Calculated properties

compound	system	method	E(d = 3.15 Å) − E(nearest pair) for q = +3 (lowest found) [eV]	E(d = 3.61 Å) − E(nearest pair) for q = +3 (lowest found) [eV]	E(d = 4.4 Å) − E(nearest pair) for q = +3 (lowest found) [eV]
4H-SiC	Ti–Cl defect pair (Ti_Si–Cl_C)	r2SCAN meta-GGA	0.97	1.14	1.21